ordered Ga₀.₅Al₀.₅F₃ [R3̄, rhombohedral], temperature: 300 by Boltzmann equation in r2SCAN -> directionally averaged lattice contribution to the thermal conductivity at 300 K (DFT, r2SCAN) 12.6 W/m-K, 300 K lattice thermal conductivity (LTC) in the lowest-κ direction from r2SCAN Boltzmann transport calculations 11.09 W/m-K, lattice thermal conductivity anisotropy ratio κ_max/κ_min at 300 K (BTE, r2SCAN) 1.41, mean relative phonon linewidth at 300 K (BTE, r2SCAN) 1.45 %, ratio of coherence conductivity κ_c to total lattice thermal conductivity κ_L at 300 K (BTE with the r2SCAN functional) 2.87 %